Simulation summary

* YLiCl4 in C2/m, uniaxially strained by +1% along [010]: HSE06+D3 softest optical mode frequency at q = 0 (negative if unstable) 69.71 1/cm
* MoWSnSe6 in Cm, in the SnWMoS6 lattice: rVV10 softest optical mode frequency at q = 0 (negative if unstable) 46.40 1/cm
* TaNi2PO7 in Cm: r²SCAN (remark: not the ground state) softest optical mode frequency at q = 0 (negative if unstable) 85.84 1/cm
* NbSiP in P4/nmm: HSE06 softest optical mode frequency at q = 0 (negative if unstable) 109.2 1/cm
* Mo4CaBaO8 in Amm2, +3.6% uniaxial deformation along [001], cell otherwise fixed: PBEsol softest optical mode frequency at q = 0 (negative if unstable) 81.36 1/cm
* Zr4GeSi in I422, under biaxial strain of -4.5% in the (100) plane, other dimensions fixed: MACE-MPA-0 (machine-learned potential) softest optical mode frequency at q = 0 (negative if unstable) 124.0 1/cm
* Ir2RuW in I-4m2, in the WRuNi2 lattice: PBEsol softest optical mode frequency at q = 0 (negative if unstable) 182.3 1/cm
* SnRh2Ti in I4/mmm: PBEsol softest optical mode frequency at q = 0 (negative if unstable) 126.1 1/cm, phonon-limited in-plane resistivity ρ_ab at 300 K 111.5 uOhm cm, phonon resistivity ρ_ph parallel to c at T = 300 K 19.12 uOhm cm, total EPC strength λ 0.308, conduction-electron mean free path at 300 K 7.588 nm
* Na5PS in P4/mmm: SevenNet-l3i5 (machine-learned potential) softest optical mode frequency at q = 0 (negative if unstable) 81.18 1/cm
* L12 Mn3Ge, uniaxially strained by -2.4% along [001]: CHGNet 0.3.0 (machine-learned potential) softest optical mode frequency at q = 0 (negative if unstable) -76.52 1/cm
* Ca2PtGaO6 in R-3: HSE06 softest optical mode frequency at q = 0 (negative if unstable) 61.27 1/cm
* NbTaN2 in Pmm2: HSE06 softest optical mode frequency at q = 0 (negative if unstable) 129.2 1/cm
* GaTa2B in R3m: PBEsol softest optical mode frequency at q = 0 (negative if unstable) 109.5 1/cm
* AlGaSrSe4 in P4/nbm: PET-OMat-S (machine-learned potential) softest optical mode frequency at q = 0 (negative if unstable) 44.61 1/cm
* CuPtBa2N in P4/mmm: MACE-MPA-0 (machine-learned potential) softest optical mode frequency at q = 0 (negative if unstable) 39.80 1/cm
* TiO2 in Pna21: HISS softest optical mode frequency at q = 0 (negative if unstable) 27.98 1/cm